Computed values

With HSE06, with r²SCAN's spin-orbit correction, we obtain for Bi2AcNa3Se6 in C2/m (light: 520, lifetime: 1, gap: HSE06, bands: semilocal) a theoretical band-gap energy (Eg) in the PV cell of 1.95 eV. Calculations on PdSm2O4 in P2_1/c (light: 405, lifetime: 1, gap: HSE06, bands: semilocal) with HSE06, without spin-orbit coupling (remark: 4f levels left out) yield a theoretical band-gap energy (Eg) in the PV cell of 1.66 eV.